Calculated properties

Formula, Symmetry, Case, Theory, Remark, Surface energy [J/m²]
Al₂₀Ga₄Fe₇ (100) surface, "Pm3̄, no. 200", no spin, r2SCAN, may be polar, 1.6
AgAsSe (100) surface, "Pnma, no. 62", -, r2SCAN+rVV10, -, 0.4
Pt₂La₃ (101̄1) surface, "R3̄, no. 148", -, r2SCAN, -, 0.8
In₂BP₃O₁₂ (101̄2) surface, "P6₃/m, no. 176", "top layer O (out of InO), then a half-occupied layer of O, a half-occupied layer of O, a half-occupied layer of O, a half-occupied layer of O, P, P, In (out of InO) and 2 O", r2SCAN, -, 1.0
delafossite RhCuO₂ (112̄0) surface, "R3̄m, no. 166", -, r2SCAN+U, -, 1.6
Cu2CdSiO4, I-4, (100) surface, r2SCAN, perhaps lowered by a distortion, 0.2
UAl, Pmma, (011) surface, r2SCAN, -, 1.4
AlNbC (110) surface, "P4/nmm, no. 129", 4.4 Å film, HSE06, doubtful: it includes the strain energy of another functional's geometry, 1.4